Within r²SCAN+rVV10, Y₂Te₃ [No. 70] is found to have a root-mean-square displacement of yttrium atoms along a at 298 K of 0.105 Å, an rms displacement u_rms of Y along [010] at T = 298 K of 0.105 Å, a root-mean-square displacement of yttrium along the c axis at 298 K of 0.101 Å, a root-mean-square displacement of tellurium atoms along a at 298 K of 0.103 Å, an rms displacement u_rms of Te along [010] at T = 298 K of 0.105 Å and a root-mean-square displacement of tellurium along the c axis at 298 K of 0.104 Å.
Within r2SCAN meta-GGA, GaN [No. 136] is found to have a root-mean-square displacement of gallium along the c axis at 298 K of 0.058 Å, an rms thermal displacement of Ga atoms normal to the c axis at 298 K of 0.062 Å, a root-mean-square displacement of nitrogen along the c axis at 298 K of 0.062 Å and an rms thermal displacement of N atoms normal to the c axis at 298 K of 0.066 Å.